Simulation summary

1. RuRh5Pd2 [I4/mmm], 99Ru Mössbauer spectrum: r2SCAN Ru Mössbauer shift δ (w.r.t. Ru metal) -0.04 mm/s, quadrupolar coupling constant at the Ru nucleus -0.06 mm/s, zz component of the Ru electric-field-gradient tensor in its principal axis system -0.72 ×10²¹ V/m², Ru-site field-gradient asymmetry parameter 0.00
2. ordered GaAs0.875P0.125 [F-43m], interstitial hydrogen atom: HSE06 (+1/-1) defect level above the top of the valence band 1.02 eV, (+1/-1) defect level below the bottom of the conduction band 0.47 eV
3. AlInS2Se [Cmc2_1]: r2SCAN+rVV10 and r2SCAN second-order elastic constant C11 106 GPa, second-order elastic constant C12 19.0 GPa, second-order elastic constant C13 31.2 GPa, second-order elastic constant C22 37.6 GPa, second-order elastic constant C23 13.7 GPa, second-order elastic constant C33 124 GPa
4. B5Ir2RhW2 [Imm2]: r2SCAN N_5d(EF) of W in states/(eV·W atom) 0.46, N_4d(EF) of Rh in states/(eV·Rh atom) 0.48, N_5d(EF) of Ir in states/(eV·Ir atom) 0.47, N_2p(EF) of B in states/(eV·B atom) 0.083
5. As4Ga3In4Sb3 [R3m], ε_biax = -1% in the (0001) plane: HSE06 theoretical minimum direct band gap 0.465 eV
6. GeTe3V [R-3]: r2SCAN+rVV10 magnetic moment 0.00 Bohr magnetons per atom
7. AuS2Ti [R-3m]: r2SCAN interband contribution to ε2 at 0.5 eV 0.46, interband contribution to ε2 at 0.75 eV 5.1, interband contribution to ε2 at 1 eV 7.9, interband contribution to ε2 at 1.25 eV 10, interband contribution to ε2 at 1.5 eV 11, interband contribution to ε2 at 2 eV 7.9
8. At2Li5N [Immm]: r2SCAN shifted to the HSE06 gap+SOC static refractive index n(0) 2.11, high-frequency dielectric constant 4.44, 589 nm refractive index 2.24, zero-frequency electronic birefringence Δn(0) 0.027, birefringence (λ = 589 nm) 0.033, E_onset (direct absorption, α = 1/μm) 2.71 eV
9. AsPSr2Zn [Cmc2_1]: r2SCAN+rVV10 and r2SCAN maximum thickness-shear electromechanical coupling coefficient k² 16.7 %, highest transverse thin-film piezoelectric coefficient e31,f 1.29 C m⁻², energy-harvesting figure of merit FOM_max 10.2 GPa
10. Al2Se3 [Cc], Dy on Al's site, site 4a at 0.03 0.25 0.5, in the growth that favours it most: r2SCAN+rVV10 with HSE06 band edges ΔEf(q = +2) with the Fermi energy at the VBM 1.51 eV, ΔEf(q = +1) with the Fermi energy at the VBM 1.19 eV, ΔEf(q = 0) with the Fermi energy at the VBM 1.53 eV, ΔEf(q = -1) with the Fermi energy at the VBM 4.48 eV, ΔEf(q = -2) with the Fermi energy at the VBM 7.12 eV, ΔEf(q = -3) with the Fermi energy at the VBM 10.67 eV
11. Hg2S7Zn5 [I-4m2]: DD-PBE0 theoretical minimum direct band gap 1.769 eV
12. hexagonal K3Bi(0001)/trigonal Ge2As2Te5(0001) heterointerface: r2SCAN+rVV10 with HSE06 band edges band offset VBM(K3Bi) − VBM(Ge2As2Te5) 0.399 eV, band offset CBM(K3Bi) − CBM(Ge2As2Te5) 0.117 eV
13. C22H30N4O6 [P-1]: r2SCAN+rVV10 shifted to the HSE06 gap theoretical absorption onset energy minus bandgap 0.06 eV, E_onset (direct absorption, α = 10/μm) 2.77 eV, α at 589 nm (direct transitions only) 0.00 per μm, maximum theoretical PV efficiency for a 0.5-micrometer-thick absorber (direct absorption only) 6.5 %
14. MoSe3Y [C2/m]: r2SCAN magnetic moment 0.00 Bohr magnetons per atom
15. As4Ca3Cu2Fe2 [P2/c]: r2SCAN formation energy from the elements -0.78 eV atom⁻¹
16. Cd3SeTe2 [Cc]: r2SCAN+rVV10 largest phonon frequency in the Brillouin zone 191 cm^-1, ωLO,max at Γ 191 cm^-1, mean phonon frequency 108 cm^-1, Debye temperature ΘD based on the mean phonon frequency ⟨ω⟩ 208 K, max. phononic bandgap width 9 cm^-1, ZPE 20.1 meV atom⁻¹